{"compound": "trirutile Ta2VO6", "method": "r2SCAN+U", "magnitude of the V quadrupole coupling constant [MHz]": 1.77, "highest nuclear quadrupole resonance frequency of vanadium [MHz]": 0.377}
{"compound": "Ni4TiS4", "space_group": "I-42m", "method": "r2SCAN meta-GGA", "magnitude of the S quadrupole coupling constant [MHz]": 6.72, "highest nuclear quadrupole resonance frequency of sulfur [MHz]": 3.36}
{"compound": "Mg2VO2(BO3)", "space_group": "Pbam", "method": "r2SCAN+U", "magnitude of the B quadrupole coupling constant [MHz]": 2.68, "highest nuclear quadrupole resonance frequency of boron [MHz]": 1.34}
{"compound": "Ti2MnCoRh2Ga2", "space_group": "P-4m2", "method": "r2SCAN meta-GGA", "magnitude of the Mn quadrupole coupling constant [MHz]": 1.85, "highest nuclear quadrupole resonance frequency of manganese [MHz]": 0.554, "principal component of the electric field gradient at the cobalt site [×10²¹ V/m²]": -0.12, "Co-site field-gradient asymmetry parameter": 0.00, "magnitude of the Co quadrupole coupling constant [MHz]": 1.20, "highest nuclear quadrupole resonance frequency of cobalt [MHz]": 0.258}
{"compound": "La3ZnAl3Ge2", "space_group": "P-62m", "method": "r2SCAN meta-GGA", "magnitude of the Zn quadrupole coupling constant [MHz]": 4.93, "highest nuclear quadrupole resonance frequency of zinc [MHz]": 1.48, "principal component of the electric field gradient at the aluminum site [×10²¹ V/m²]": 0.89, "Al-site field-gradient asymmetry parameter": 0.02, "magnitude of the Al quadrupole coupling constant [MHz]": 3.16, "highest nuclear quadrupole resonance frequency of aluminum [MHz]": 0.947}
{"compound": "Ag2HgSeCl2", "space_group": "Cmc21", "method": "r2SCAN+rVV10", "magnitude of the Cl quadrupole coupling constant [MHz]": 5.72, "highest nuclear quadrupole resonance frequency of chlorine [MHz]": 3.10}
{"compound": "MnTiTe4", "space_group": "P2/m", "method": "r2SCAN+rVV10", "magnitude of the Ti quadrupole coupling constant [MHz]": 11.6, "highest nuclear quadrupole resonance frequency of titanium [MHz]": 2.28}
{"compound": "CrGeMoO6", "space_group": "P4_2nm", "method": "r2SCAN+U", "magnitude of the Ge quadrupole coupling constant [MHz]": 11.6, "highest nuclear quadrupole resonance frequency of germanium [MHz]": 1.92, "principal component of the electric field gradient at the molybdenum site [×10²¹ V/m²]": 10.8, "Mo-site field-gradient asymmetry parameter": 0.55, "magnitude of the Mo quadrupole coupling constant [MHz]": 5.73, "highest nuclear quadrupole resonance frequency of molybdenum [MHz]": 1.63}